Calculated properties

Y₂BiAs [P4/mmm]
functional: LAK
remark: doubtful: it includes the strain energy of another functional's geometry
ΔH_mix relative to YAs (Fm3̄m) and YBi (Fm3̄m): 102.1 meV/atom